Calculated properties

Compound	Space group	Functional	Result
Cs2Ni5Co2O6(AsO4)2	P-1	r2SCAN+U+rVV10	conventional cell volume 327.2 Å³; number of atoms in the cell 25; volume per atom 13.09 Å³
WOSe	Pmm2, orthorhombic	r2SCAN+rVV10	unit cell volume 1184 Å³; number of formula units Z 24